Simulation summary

* ordered zinc-blende InGaAs₂ (space group P4̄m2), diffusion of arsenic-site sulfur via arsenic vacancies, doubly positive: HSE06 (remark: The search reached its limit of time before it had tried every likely hop, so a lower path is likelier than usual; The guest and the vacancy have formal charges of one sign, so they may repel, and be kept together only by the definition) barrier to migration in the [0 1 0] direction 2.31 eV, peak energy of the highest guest-atom jump 2.21 eV